DFT results

Task: estimate the DFT (PBEsol) result for cubic TaMo3 in No. 225.
Answer: bulk modulus 265 GPa

Q: What does HSE06 hybrid DFT give for antifluorite Na2Se in Fm-3m?
A: The computed band gap is 2.98 eV.

Task: estimate the r2SCAN meta-GGA result for RbLaS2 in R-3m.
Answer: net moment 0.00 μB per atom

Task: estimate the r2SCAN+rVV10 result for PrRh2Hg2Tl5 in Amm2.
Answer: energy of formation -0.13 eV per atom

Task: estimate the r2SCAN meta-GGA result for TiNi2Al in Fm-3m.
Answer: lowest optical phonon at the zone centre (negative if imaginary) 114.7 cm⁻¹

Q: What does DFT (PBEsol) give for ZnCS3 in R-3c (remark: doubtful)?
A: The mean electronic relative permittivity is 9.448 and the long-wavelength refractive index (mean over directions) is 3.074.

Task: estimate the PBEsol+DMFT at 600 K with a fixed double counting result for monoclinic FeV2S4 in No. 12 (double counting: fixed, kelvin: 600).
Answer: magnetic ions' share of the states at the poorer edge of the gap by DMFT, taken as 0 if there is no gap or a wide band sets it 0.0 %

Q: What does r2SCAN meta-GGA give for trigonal Li7Ir3Ga2 in No. 164?
A: The volume is 13.2 Å³ per atom.

Q: What does r2SCAN meta-GGA give for Li2Hg3 in P4/mbm?
A: The width of the hyperbolic range of photon energy is 0.00 eV, the chroma C* is 8, the lightness L* is 87, the redness a* is 5, the yellowness b* is 7 and the least plasma energy over polarisations is 5.76 eV.

Q: What does DFT (PBEsol) give for orthorhombic Ho5In3 in No. 65?
A: The volume is 26.0 Å³ per atom.

Task: estimate the PW91 result for villiaumite (sodium fluoride).
Answer: computed smallest direct gap 6.319 eV
Measurements on NaF (Fm-3m) find a band gap of 12.0 eV (298 K, approximate value).

Task: estimate the HSE06 hybrid DFT result for triclinic NiMn2FeO6 in No. 1.
Answer: band gap by HSE06 1.60 eV